First-principles data

We ran r2SCAN+rVV10 on Ba2AlSe4 (space group P21/m) and found that its atomic volume is 29.7 Å³ per atom. When the (110) facet of F3 Nb2 O2 (space group C2/c, no. 15) (top layer F, then F, Nb and O) is calculated with r2SCAN, the surface energy γ is 1.16 J m⁻². When SrPdO3 (space group C2/m) is calculated with r2SCAN+D3(BJ), the calculated E_g^dir is 1.996 eV. When Na3Fe2O6 (space group C2) is calculated with r2SCAN+U shifted to the HSE06 gap, the calculated blueshift of the absorption onset from the bandgap is 0.01 eV, the direct absorption onset at α = 10 μm⁻¹ is 2.18 eV, the direct optical absorption coefficient α at λ = 589 nm is 4.9 per μm and the ideal solar cell efficiency for a 0.5 μm thick absorber with direct absorption only is 22.2 %. We ran HSE06 on Ir2MnAl (space group P4/mmm) and found that its lowest Γ-point phonon frequency excluding acoustic modes (imaginary reported as negative) is 118.5 cm⁻¹. We ran r2SCAN with spin–orbit coupling on Al7 Bi4 Co1 O18 (space group P2, no. 3) and found that its hole-band spin splitting is 24 meV, its spin-splitting parameter α of the valence band is 0.10 eV Å, its spin-orbit-induced spin splitting in the conduction band is 8 meV and its conduction-band spin-splitting constant α is 0.14 eV Å. We ran PBEsol on Cs2 K2 P2 Zn1 (space group R-3m, no. 166) ((11-20)-plane biaxial strain: +1.5%, cell clamped out of plane) (remark: doubtful) and found that its average electronic part of the relative permittivity is 5.038 and its long-wavelength refractive index n_∞ averaged over polarisation directions is 2.245. We ran r2SCAN on Cu3 Mg1 (space group I4/mmm, no. 139) and found that its ε_2^inter(0.5 eV) is 31, its ε_2^inter(0.75 eV) is 31, its ε_2^inter(1 eV) is 12, its ε_2^inter(1.25 eV) is 6.3, its ε_2^inter(1.5 eV) is 3.9 and its ε_2^inter(2 eV) is 2.5. When the N vacancy (V_N) in Cd1 Ga1 N1 O1 (space group Pca2_1, no. 29) is calculated with r2SCAN with HSE06 band edges (remark: further charges may be stable), the (+3/+1) thermodynamic transition level above the valence band edge is 0.66 eV and the (+3/+1) thermodynamic transition level below the conduction band edge is 0.99 eV. When Mn1 S4 Ta1 (space group C2/m, no. 12) is calculated with r2SCAN+rVV10, the minimum Mn–S interatomic distance is 2.39 Å and the minimum Ta–S interatomic distance is 2.41 Å. We ran r2SCAN on Cu1 La2 N1 Ru1 (space group P4/mmm, no. 123) and found that its La 5d partial density of states at the Fermi level per eV per La atom is 0.45, its La 4f partial density of states at the Fermi level per eV per La atom is 0.064, its Ru 4d partial density of states at the Fermi level per eV per Ru atom is 0.35, its Cu 3d partial density of states at the Fermi level per eV per Cu atom is 0.062 and its N 2p partial density of states at the Fermi level per eV per N atom is 0.063. Experiment gives FeSi2 (Cmce) a linear thermal expansion coefficient of 6.7 10⁻⁶/K (298 K). When FeSi2 (space group P4/mmm) is calculated with r2SCAN, the α_a (300 K) is 18.3 10⁻⁶/K, the α_b (300 K) is 18.3 10⁻⁶/K and the linear thermal expansion coefficient along the c axis at 300 K is 2.0 10⁻⁶/K. When Al1 Ge1 (space group Cmc2_1, no. 36) is calculated with r2SCAN, the electric field gradient (EFG) V_zz at aluminum nuclei is 2.32 ×10²¹ V/m², the asymmetry parameter η of the Al EFG tensor is 0.30, the Al quadrupolar coupling constant C_Q (absolute value) is 8.21 MHz, the highest zero-field quadrupole resonance frequency of the Al nuclei is 2.42 MHz, the electric field gradient (EFG) V_zz at germanium nuclei is 17.5 ×10²¹ V/m² and the asymmetry parameter η of the Ge EFG tensor is 0.46. We ran r2SCAN on ScTa2Ru2 (space group Cmcm) and found that its average volume of scandium atoms by Bader partitioning is 9.9 Å^3, its average volume of tantalum atoms by Bader partitioning is 15.9 Å^3 and its average volume of ruthenium atoms by Bader partitioning is 20.2 Å^3. When Cs2TlMoF6 (space group Fm-3m) is calculated with r2SCAN+U shifted to the HSE06 gap, the direct absorption onset at α = 10 μm⁻¹ is 5.59 eV, the direct optical absorption coefficient α at λ = 589 nm is 0.00 per μm and the ideal solar cell efficiency for a 0.5 μm thick absorber with direct absorption only is 0.0 %. When TbNiSi2 (space group Cmcm) is calculated with r2SCAN, the ω_p is 4.75 eV, the v_F,rms is 6.26 ×10⁵ m/s, the product of resistivity and mean free path is 14.6 ×10⁻¹⁶ Ω m², the lowest free-carrier plasma energy is 3.84 eV, the maximum Drude plasma frequency is 5.19 eV and the ρ_0λ along the best axis is 12.5 ×10⁻¹⁶ Ω m².